| Formula | Symmetry | Theory | Remark | Magnetic moment per formula unit [μB] |
|---|---|---|---|---|
| Zn2SnS4 | I-42m | r2SCAN | - | 0.00 |
| VPtS2Se2 | Pm | PBE | another spin order may be lower | 0.97 |
| RbKTe2 | Pbam | r2SCAN+rVV10 | - | 0.00 |
| LaIrGa | I4_1md | r2SCAN | - | 0.00 |
| Co5Al | Amm2 | GAM | another spin order may be lower | 8.38 |
| Pt5Ni | Cmmm | PBEsol+SOC | - | 1.02 |
| TbInZrS5 | P2_1/c | r2SCAN | 4f moments left out | 0.00 |
| Er3GaO | Pm-3m | r2SCAN | another spin order may be lower | 7.94 |
| Co3Ni12Ga | Im-3m | r2SCAN | - | 13.90 |
| NaTiVS3 | Cmcm | r2SCAN | - | 0.00 |
| GdV | P-3m1 | r2SCAN | the magnetic order is undecided | 8.1 |
| MnRhCd2 | Fm-3m | PBEsol | another spin order may be lower | 3.54 |
| VNbO4 | I-4m2 | PBE | another spin order may be lower | 1.86 |
| GdY3V4O16 | C222 | r2SCAN | - | 7.00 |
| Rb2TiF6 | P-3m1 | r2SCAN | - | 0.00 |
| NiAs-type IrSn | P63/mmc | r2SCAN | - | 0.00 |
| ZrNb3 | Immm | r2SCAN | - | 0.00 |
| Co3RuIr3 | P63/m | r2SCAN | - | 0.00 |
| PbMn2Cl6 | P-31m | DD-RSH-CAM | other calculations of this phase find no net moment | 10.00 |
| Hf3ZrV2 | Fd-3m | PBE | - | 0.00 |
| CrFe3Ru4 | P4/mmm | r2SCAN | - | 0.00 |
| MnRh2Ti | Fm-3m | vdW-DF-C09 | - | 4.76 |
| Pt4NiAl2Co3 | Amm2 | PBEsol | another spin order may be lower | 5.52 |
| SrYCuSe3 | Cmcm | r2SCAN | - | 0.00 |
| Nb3As2Te2 | P-3m1 | r2SCAN+rVV10 | - | 0.00 |
| NbVMoO8 | Cm | r2SCAN | - | 0.00 |
| NaAg2O4 | I4_1/a | r2SCAN | the magnetic order is undecided | 1.00 |
| TiTa3N6 | Cm | r2SCAN | - | 0.00 |
| CsBaBi2Nb3O12 | R32 | PBEsol | - | 0.00 |
| HgZnO2 | P6_3/mmc | r2SCAN+rVV10 | - | 0.00 |
| Sc2N | R-3m | r2SCAN | - | 0.00 |
| Sc2Se3 | Fddd | r2SCAN+rVV10 | - | 0.00 |